Calculated properties

Calculations on ClH₃Na₄ in Pm3̄m with rSCAN (remark: doubtful: it includes the strain energy of another functional's geometry) yield an energy of mixing from NaCl and NaH in the Fm-3m structure of 70.25 meV/atom.